DFT results

DFT-r2SCAN run on monoclinic Pd4 Se2 Te3 [No. 12] finished: energy above the hull (EAH) = 75 meV/atom, cohesion energy = 3.43 eV atom⁻¹, density of states at the Fermi level = 0.42 per eV per atom, γ_bare = 8.91 mJ/(mol K²), density ρ = 8.28 g/cm³, ΔEf with SOC = -0.287 eV atom⁻¹
r2SCAN+rVV10 run on La4ScTe5 [I4/mmm] finished: energy above the hull (EAH) = 59 meV/atom, cohesion energy = 5.05 eV atom⁻¹, density of states at the Fermi level = 0.71 per eV per atom, γ_bare = 16.6 mJ/(mol K²), density ρ = 6.39 g/cm³, ΔEf with SOC = -1.680 eV atom⁻¹
PBEsol+DMFT run on LaY2Co2B2O3 [I4/mmm], +1% biaxial strain in the (001) plane, other dimensions held finished: Sommerfeld parameter γ = 8.15 mJ/(mol K²)
DFT-r2SCAN run on Sc5Ni2Ru [I4/mcm] finished: energy above the hull (EAH) = 17 meV/atom, cohesion energy = 4.88 eV atom⁻¹, density of states at the Fermi level = 0.80 per eV per atom, γ_bare = 15.20 mJ/(mol K²), density ρ = 4.99 g/cm³
PBEsol+DMFT run on rhombohedral Co2 Ni1 Sc4 Zn1 [No. 166] finished: Sommerfeld parameter γ = 20.352 mJ/(mol K²)
DFT-r2SCAN run on monoclinic Nb1 O4 Sc1 [No. 12] finished: lowest zone-centre optic mode frequency (negative when imaginary) = 82.38 cm-1, isotropically averaged linear thermal expansion coefficient (TEC) at room temperature = 2.393 10⁻⁶/K, mode-averaged Grüneisen parameter at room temperature = 0.526, Cp at room temperature = 112.50 J/(mol K), S(298.15 K) = 108.48 J/(mol K)
a learned potential, harmonic, on a structure that the potential relaxed and DFT didn't run on In2AlAsSe3 [Cm] finished: upper edge divided by lower edge of the lowest-frequency gap in the phonon spectrum computed with a machine-learning force field (1 without a gap) = 1.07, zero-point vibrational energy (ZPVE) from a machine-learning interatomic potential = 31.4 meV/atom, harmonic lattice entropy at 298 K from ML force field phonons = 254.1 J/(mol K)
DFT-r2SCAN run on tetragonal Hf1 Mo4 Nb5 [No. 123] finished: energy above the hull (EAH) = 38 meV/atom, cohesion energy = 6.18 eV atom⁻¹, density of states at the Fermi level = 0.94 per eV per atom, γ_bare = 22.3 mJ/(mol K²), density ρ = 9.84 g/cm³, ΔEf with SOC = -0.080 eV atom⁻¹
DFT-r2SCAN run on rhombohedral B2 Ge1 Mg1 O6 [No. 148] finished: CV,m at 50 K = 6 J/(mol K), CV,m at 100 K = 37 J/(mol K), CV,m at 200 K = 104 J/(mol K), CV,m at 298 K = 147 J/(mol K), CV,m at 600 K = 207 J/(mol K), CV,m at 1000 K = 232 J/(mol K)
DFT-r2SCAN run on tetragonal Mn1 P1 Pd1 [No. 129] finished: energy above the hull (EAH) = 57 meV/atom, cohesion energy = 4.07 eV atom⁻¹, density of states at the Fermi level = 0.34 per eV per atom, γ_bare = 2.37 mJ/(mol K²), density ρ = 7.99 g/cm³
r2SCAN+rVV10 run on SiBCH glass (atomic ratio Si:B:C:H = 25:58:8:9, density 1.872 g/cm³) (remark: a learned potential made the glass) finished: vibrational entropy (300 K) = 1.30 k_B per atom, zero point energy EZP = 115 meV/atom
DFT-r2SCAN run on hexagonal In1 Y3 [No. 194] finished: energy above the hull (EAH) = 20 meV/atom, cohesion energy = 4.04 eV atom⁻¹, density of states at the Fermi level = 0.76 per eV per atom, γ_bare = 7.16 mJ/(mol K²), density ρ = 5.43 g/cm³